| Crystal | Symmetry | Method | Result |
|---|---|---|---|
| Ni3Pt2Si2 | #12 | r2SCAN meta-GGA | elastic modulus c44 73.4 GPa; elastic modulus c55 53.6 GPa; elastic modulus c66 95.5 GPa; elastic modulus c15 -7.3 GPa; elastic modulus c25 -10.2 GPa; elastic modulus c35 12.9 GPa |
| GdY3(PO4)4 | #8 | r2SCAN meta-GGA | elastic modulus c44 49.2 GPa; elastic modulus c55 111 GPa; elastic modulus c66 41.5 GPa; elastic modulus c15 19.4 GPa; elastic modulus c25 34.0 GPa; elastic modulus c35 29.4 GPa |
| Nb5Si | #65 | r2SCAN meta-GGA | elastic modulus c11 235 GPa; elastic modulus c12 157 GPa; elastic modulus c13 149 GPa; elastic modulus c22 242 GPa; elastic modulus c23 149 GPa; elastic modulus c33 231 GPa |
| Y2PdSe | Cmcm | r2SCAN meta-GGA | elastic modulus c11 128 GPa; elastic modulus c12 49.0 GPa; elastic modulus c13 73.6 GPa; elastic modulus c22 128 GPa; elastic modulus c23 73.2 GPa; elastic modulus c33 113 GPa |
| MnRh4 | #87 | r2SCAN meta-GGA | elastic modulus c16 -29.1 GPa |
| CrTa2O6 | P21/c | r²SCAN+U | elastic modulus c46 -22.4 GPa |
| YFeSi2 | #11 | r2SCAN meta-GGA | elastic modulus c46 -2.3 GPa |
| MoO3 | #63 | r2SCAN meta-GGA | elastic modulus c11 125 GPa; elastic modulus c12 61.5 GPa; elastic modulus c13 90.5 GPa; elastic modulus c22 127 GPa; elastic modulus c23 68.0 GPa; elastic modulus c33 317 GPa |